Task: estimate the HISS result for NiCu3 [I4/mmm].
Answer: electronic DOS in a window of about ±0.2 eV centered on the Fermi energy 0.244 states/eV per atom and average Fermi velocity 10.19 10⁵ m/s